r2SCAN predicts that Ni3As5Te (space group Pmn21) has a conventional cell volume of 311.4 Å³ and a number of atoms in the cell of 18.
r2SCAN predicts that TaMo₂Si₆ (space group C222, no. 21) has a conventional cell volume (18 atoms) of 245.9 Å³ and a volume per atom of 13.66 Å³.
MACE-MPA-0 (machine-learned potential) predicts that LiNCO (space group Cm, no. 8) has a conventional cell volume (Z = 2) of 95.40 Å³.
PBEsol predicts that MnCoAl (space group P4/nmm, no. 129) has a conventional cell volume of 67.48 Å³ and a number of atoms in the cell of 6.